Calculated properties

vertical SbI₃/phosphorene heterostructure of monolayers by r2SCAN+rVV10 => areal binding energy 13.51 meV/Å^2, interfacial distance 3.615 Å, interface dipole (ID) -0.06 eV
HgAsP [No. 156] by HSE06+SOC => electrical conductivity per relaxation time σ/τ of the undoped material at room temperature 6.1e-05 ×10¹⁸ per Ω m s, electrical conductivity per relaxation time σ/τ of the undoped material at 600 K 0.054 ×10¹⁸ per Ω m s, electrical conductivity per relaxation time σ/τ of the undoped material at 900 K 0.66 ×10¹⁸ per Ω m s